Formula, Symmetry, System, Method, Remark, Result
InGa5Sb6, Pmm2, -, LDA, -, calculated band gap 0.00 eV
Mg₂HgS₃, Cmc2₁, -, r2SCAN+rVV10, -, bulk modulus 61 GPa
2H-tungsten disulphide, -, "Ni_W defect, Δμ at the growth limit of lowest defect ΔH_f", r2SCAN+rVV10 with HSE06 band edges, -, formation energy with Fermi level at valence band top (charge +2) 3.49 eV; formation energy with Fermi level at valence band top (charge +1) 2.87 eV; formation energy with Fermi level at valence band top (charge 0) 2.91 eV; formation energy with Fermi level at valence band top (charge -1) 3.60 eV; formation energy with Fermi level at valence band top (charge -2) 5.01 eV; formation energy with Fermi level at valence band top (charge -3) 6.79 eV
Rb₃TeF, Pm3̄m, -, r2SCAN+rVV10, -, mean electron mass 0.28 electron masses
Y₂BiO₂, I4/mmm, uniaxially strained by +4.5% along [100], r2SCAN, "doubtful: the k-mesh, or the interpolation on it, may be too coarse", volume 20.4 Å³ per atom
TiGe, Cmmm, -, PET-OMat-S (machine-learned potential), -, volume 16.2 Å³ per atom
V₂Fe, I4/mmm, -, PBEsol, -, volume 11.8 Å³ per atom
YAl₃O₆, C2/c, -, r2SCAN, -, bulk modulus 171 GPa
RbAgF₆, R3̄m, at 1.5 GPa, DSH, -, calculated band gap 6.49 eV
V₅Co, Cmmm, -, r2SCAN, -, interband ε2 (0.5 eV) 104; interband ε2 (0.75 eV) 63; interband ε2 (1 eV) 45; interband ε2 (1.25 eV) 37; interband ε2 (1.5 eV) 36; interband ε2 (2 eV) 28
AgPdCrO₄, Imma, -, r2SCAN+U, -, shear modulus 39.4 GPa; Young's modulus 109 GPa; Poisson ratio 0.39; density 6.60 g/cm³; hydrostatic bulk modulus 162 GPa; universal anisotropy index 0.43
tritin tetroxide (Sn₃O₄), P4₂/mbc, self-trapped hole polaron, r2SCAN, -, trapping energy 0.19 eV; level above valence band 0.86 eV; distortion energy 0.67 eV
Ti₃Te(110) surface, I4̄, terminated by Ti over Ti and Ti, r2SCAN, -, tensile surface stress averaged over directions 0.0 N/m
BaCd₂F₆, P3̄1m, -, r2SCAN, -, hole mass (in the ab plane) 9.4 m_e; hole mass (along c) 17 m_e
Co₂Pt₂Ni₃, Cmmm, -, PBEsol, -, net moment 0.89 μB per atom
Sn₂VF₆, C2/m, -, r2SCAN+U+rVV10, -, calculated least direct gap 1.52 eV; calculated band gap with spin-orbit coupling 1.40 eV